Simulation summary

Co-Ni-Al compound CoNi3Al2 in Cm by PBEsol -> unit cell volume 135.6 Å³, number of formula units Z 2